First-principles data

With PBEsol, we obtain for TiHf$_{2}$N [P6$_{3}$/mmc] a unit cell volume (Z = 2) of 126.5 Å³.

Calculations on SrS$_{3}$O$_{10}$ [P2$_{1}$/c] with r2SCAN yield a cell volume V (Z = 4) of 852.3 Å³.